Simulation summary

Calculations on a film of P6₃/mmc Tl(101̄0) on F4̄3m AlP(110) with r2SCAN+rVV10 yield a shortest film–substrate distance of 2.79 Å and an interface dipole barrier of -1.12 eV.

Calculations on a film of Pa3̄ PdAs₂(110) on R3̄m RbLuO₂(0001) with r2SCAN+rVV10 yield a shortest film–substrate distance of 3.47 Å and an interface dipole barrier of 3.54 eV.

With r2SCAN+rVV10, we obtain for a film of I4/mcm Ta₂Ni(101) on P6/mmm Li₃N(112̄0) a shortest film–substrate distance of 1.93 Å.

Calculations on a film of Pm3̄m YPt₃(110) on Fm3̄m YN(100) with r2SCAN+rVV10 yield a shortest film–substrate distance of 2.07 Å and an interface dipole barrier of 1.32 eV.

Calculations on a film of F4̄3m CuBr(100) on P4̄m2 InGaAs₂(001) [zincblende (100)], fit 3 with r2SCAN+rVV10 yield a shortest cross-interface distance d_min of 2.28 Å.

With r2SCAN+rVV10, we obtain for a film of Pnnm CaCl₂(100) on Cm B₄C(010) a shortest film–substrate distance of 1.81 Å and an interface dipole barrier of 1.23 eV.

Calculations on Pm-3m HfRu(110) on R-3 CaSnO3(10-14) with r2SCAN+rVV10 yield a shortest film–substrate distance of 2.08 Å and an interface dipole barrier of 1.12 eV.

With r2SCAN+rVV10, we obtain for a film of Fm3̄m ScSb(100) on F4̄3m GaAs(110) a shortest film–substrate distance of 2.66 Å and an interface dipole barrier of -0.51 eV.

Calculations on a film of Fm3̄m Pt(110) on I4/mmm Sm₂O₂Te(103) with r2SCAN+rVV10 yield a shortest film–substrate distance of 2.10 Å and an interface dipole barrier of 1.74 eV.

With r2SCAN+rVV10, we obtain for a film of Im3̄m Mo(100) on Pm3̄m Mg₃NF₃(100) a shortest film–substrate distance of 2.24 Å and an interface dipole barrier of 1.72 eV.

With r2SCAN+rVV10, we obtain for a film of C2/m Ni₃Sn₄(100) on I4₁/a AgTcO₄(101) a shortest film–substrate distance of 1.77 Å.

With r2SCAN+rVV10, we obtain for a film of P6/mmm AlB₂(101̄2) on F4̄3m InP(100), fit 2 a shortest film–substrate distance of 2.00 Å and an interface dipole barrier of -0.784 eV.

With r2SCAN+rVV10, we obtain for a film of P4mm PbTiO₃(100) on Fd3̄m Si(111), fit 3 a shortest film–substrate distance of 1.68 Å.

Calculations on a film of P3̄m1 Sc₂C(0001) on P6₃/mmc SrCuAs(0001) with r2SCAN+rVV10 yield a shortest film–substrate distance of 3.68 Å and an interface dipole barrier of 2.16 eV.

With r2SCAN+rVV10, we obtain for P63/mmc Ti(0001) on Fd-3m Ge(111), fit 2 a shortest film–substrate distance of 2.57 Å and an interface dipole barrier of -0.366 eV.

With r2SCAN+rVV10, we obtain for I4/mcm Mo5Si3(110) on Fd-3m C(110) a shortest film–substrate distance of 1.84 Å.